Computed values

Calculations on Al6As5Sb (space group P-4m2) with DFT (PBEsol) (remark: doubtful) yield a directionally averaged hole effective mass (harmonic mean) of 0.252 m₀.
With DFT (r2SCAN), we obtain for Heusler VCo2Si a root-mean-square displacement of Co along one axis at 0 K of 0.039 Å, a root-mean-square displacement of V along one axis at 0 K of 0.038 Å and a root-mean-square displacement of Si along one axis at 0 K of 0.046 Å.
With DFT (PBEsol), we obtain for In5Sb3As2 (space group C2) an elastic Debye temperature θ_D of 208.4 K.
Calculations on In2Zr6N (space group Fm-3m) with DFT (r2SCAN) yield an atomic volume of 20.3 Å^3/atom.
With r²SCAN+rVV10, we obtain for C15H20O3 (space group P-1) a mean Bader basin volume V_Bader of C of 8.9 Å^3, a mean Bader basin volume V_Bader of H of 6.1 Å^3 and a mean Bader basin volume V_Bader of O of 15.3 Å^3.
Calculations on Al9Ru2Y3 (space group Immm) with DFT (r2SCAN) yield a CIE 1976 lightness of 78, a CIELAB a* of -2, a colour coordinate b* of 4 and a CIELAB chroma of 5.
Calculations on Ni4Co3B3 (10-11) (space group P6_3mc) with DFT (r2SCAN) yield a surface formation energy of 2.60 J/m^2.
With DFT (r2SCAN), we obtain for PdBaO3 (space group P6_3mc) (+1.2% [11-20] uniaxial strain) a wavenumber of the lowest-lying optical phonon at the Brillouin zone centre (negative if imaginary) of 74.14 cm^-1, a mean electronic dielectric constant ε_∞ of 5.261 and a polarization-averaged long-wavelength refractive index of 2.294.
With r²SCAN+rVV10, we obtain for IrBa2S (space group P2_1/m) a N_5d(E_F) of Ba in states/(eV·Ba atom) of 0.14, a N_5d(E_F) of Ir in states/(eV·Ir atom) of 0.39 and a N_3p(E_F) of S in states/(eV·S atom) of 0.029.
With r²SCAN+rVV10, we obtain for AcLa3K4Se8 (space group R-3m) a potassium 3p occupation number per atom of 6.0, a barycentre of the filled part of the K 3p band referenced to the valence band edge E_v of -12.73 eV, a lanthanum 5d occupation number per atom of 1.7, a lanthanum 4f occupation number per atom of 0.2, a barycentre of the filled part of the La 4f band referenced to the valence band edge E_v of -0.55 eV and an actinium 6d occupation number per atom of 1.8.
Calculations on SrP (space group P-62m) with r²SCAN+rVV10 yield a ρ_calc of 3.50 g/cm3, an E_hull (compound itself excluded from the hull) of -19 meV per atom and an atomization energy per atom of 4.00 eV per atom.
Calculations on MgPdZn2Ga (space group Cmcm) with DFT (r2SCAN) (remark: metallic, and in good metals electrons carry most of the heat) yield a ratio of bulk modulus to shear modulus of 2.77, a longitudinal elastic wave velocity (v_l) of 4.58 km s⁻¹, a v_t of 2.26 km s⁻¹, a Debye-averaged speed of sound of 2.54 km s⁻¹, a Debye temperature of 299 K and an amorphous limit of the lattice thermal conductivity of 0.80 W/(m K).